Calculated properties

Cu2SnSSe2 (#36) was studied in PBEsol, where its unit-cell volume equals 520.1 Å³, its number of formula units Z equals 4 and its volume per atom equals 21.67 Å³. Within r2SCAN+U, Ca4FeV3O12 (#2) is found to have a unit-cell volume (Z = 1) of 216.6 Å³ and a volume per atom of 10.83 Å³. HfSnS4 (#74) was studied in MACE-MPA-0 (machine-learned potential), where its unit-cell volume equals 574.5 Å³ and its number of formula units Z equals 4. Within CHGNet 0.3.0 (machine-learned potential), Ga4As3Sb (#25) is found to have a unit-cell volume of 201.8 Å³ and a number of formula units Z of 1.